Within DFT (r2SCAN), Al<sub>3</sub>Cr<sub>4</sub>Sc<sub>2</sub>C<sub>3</sub> (C2/m, monoclinic) is found to have a largest atomic moment of 1.36 μB, a magnetisation of 0.00 T, a size of the spin polarisation at Fermi level of 0.0 % and a lead of parallel spins over the best other order of -33 meV per magnetic atom.
Within PET-OMAD-S (machine-learned potential), PtMg (P-6m2, hexagonal) (remark: without LO-TO splitting) is found to have a highest zone-center phonon frequency of 306 cm⁻¹.
Within DFT (PBEsol), IrRu<sub>5</sub> (R32, rhombohedral) is found to have a lowest optical phonon at the zone centre (negative if imaginary) of 160.6 cm⁻¹, a resistivity from phonons at 300 K (in the basal plane) of 7.974 μΩ cm, a resistivity from phonons at 300 K (along c) of 6.108 μΩ cm, an electron-phonon coupling constant λ of 0.417 and an electrons' mean free path at 300 K of 8.423 nm.
LaKS<sub>2</sub> (R-3m, rhombohedral) was studied in DFT (LDA) (remark: without LO-TO splitting), where its highest zone-center phonon frequency equals 246 cm⁻¹.
Within DFT (PBE), CdY<sub>3</sub>Te<sub>4</sub> (Pm-3m, cubic) is found to have a net magnetic moment of 0.00 μB per atom.
Rb<sub>3</sub>Cl<sub>2</sub> (R-3m, rhombohedral) (wavelength: 532, thickness: 10) was studied in DFT (r2SCAN), where its contrast of the reflectance between polarisations at 532 nm equals 84 points.
Within DD-r2SCANH with spin-orbit coupling, NaSbSe<sub>2</sub> (P2<sub>1</sub>/c, monoclinic) is found to have an excess of the least direct gap over the band gap by DD-r2SCANH of 0.21 eV.
Within r2SCAN, with a core hole, ordered Zr<sub>0.5</sub>Ti<sub>0.5</sub>Se<sub>2</sub> (P2/m, monoclinic) is found to have a mean Se 3d5/2 binding energy with a core hole of 53.15 eV and a range of the Se 3d5/2 binding energies over the sites of 0.03 eV.